DFT results

## YHfGa6 [P4/mmm]
r2SCAN results
optical reflectivity R at 450 nm: 67 %
optical reflectivity R at 550 nm: 63 %
optical reflectivity R at 633 nm: 64 %
optical reflectivity R at 650 nm: 64 %

## SrLa2MgIr [P4/mmm]
r2SCAN results
optical reflectivity R at 450 nm: 47 %
optical reflectivity R at 550 nm: 56 %
optical reflectivity R at 633 nm: 52 %
optical reflectivity R at 650 nm: 52 %

## Sr2NiReO6 [I4/m]
r²SCAN+U results
optical reflectivity R at 450 nm: 19 %
optical reflectivity R at 550 nm: 18 %
optical reflectivity R at 633 nm: 16 %
optical reflectivity R at 650 nm: 15 %

## La5Au2Si2 [Cmce]
r2SCAN results
optical reflectivity R at 450 nm: 44 %
optical reflectivity R at 550 nm: 48 %
optical reflectivity R at 633 nm: 54 %
optical reflectivity R at 650 nm: 55 %

## Ca6Ag2Zn [Fmmm]
r2SCAN results
optical reflectivity R at 450 nm: 50 %
optical reflectivity R at 550 nm: 77 %
optical reflectivity R at 633 nm: 81 %
optical reflectivity R at 650 nm: 81 %

## Ti2CrIn [P4/mmm]
r2SCAN results
optical reflectivity R at 450 nm: 54 %
optical reflectivity R at 550 nm: 55 %
optical reflectivity R at 633 nm: 52 %
optical reflectivity R at 650 nm: 51 %

## TiCuSiP [P4/nmm]
r2SCAN results
optical reflectivity R at 450 nm: 48 %
optical reflectivity R at 550 nm: 49 %
optical reflectivity R at 633 nm: 50 %
optical reflectivity R at 650 nm: 51 %

## MnZn6 [Fm-3m]
r2SCAN results
optical reflectivity R at 450 nm: 64 %
optical reflectivity R at 550 nm: 65 %
optical reflectivity R at 633 nm: 65 %
optical reflectivity R at 650 nm: 66 %

## YCuAuGa2 [P4/nmm]
r2SCAN results
optical reflectivity R at 450 nm: 49 %
optical reflectivity R at 550 nm: 54 %
optical reflectivity R at 633 nm: 66 %
optical reflectivity R at 650 nm: 67 %

## Ba3In8Bi3 [Immm]
r²SCAN+rVV10 results
optical reflectivity R at 450 nm: 60 %
optical reflectivity R at 550 nm: 61 %
optical reflectivity R at 633 nm: 63 %
optical reflectivity R at 650 nm: 64 %

## Sr3Zn2As4 [C2/m]
r²SCAN+rVV10 results
optical reflectivity R at 450 nm: 40 %
optical reflectivity R at 550 nm: 36 %
optical reflectivity R at 633 nm: 33 %
optical reflectivity R at 650 nm: 32 %

## Mg6HgCd2 [P-62m]
r2SCAN results
optical reflectivity R at 450 nm: 85 %
optical reflectivity R at 550 nm: 84 %
optical reflectivity R at 633 nm: 84 %
optical reflectivity R at 650 nm: 84 %

## Li15Au4 [I-43d]
r2SCAN results
optical reflectivity R at 450 nm: 87 %
optical reflectivity R at 550 nm: 83 %
optical reflectivity R at 633 nm: 80 %
optical reflectivity R at 650 nm: 80 %

## PdAu [P2/m]
r2SCAN results
optical reflectivity R at 450 nm: 52 %
optical reflectivity R at 550 nm: 57 %
optical reflectivity R at 633 nm: 61 %
optical reflectivity R at 650 nm: 61 %

## NiAl2Si [P-3m1]
r2SCAN results
optical reflectivity R at 450 nm: 51 %
optical reflectivity R at 550 nm: 52 %
optical reflectivity R at 633 nm: 56 %
optical reflectivity R at 650 nm: 58 %

## Zn5Bi [P6/mmm]
r2SCAN results
optical reflectivity R at 450 nm: 83 %
optical reflectivity R at 550 nm: 84 %
optical reflectivity R at 633 nm: 80 %
optical reflectivity R at 650 nm: 80 %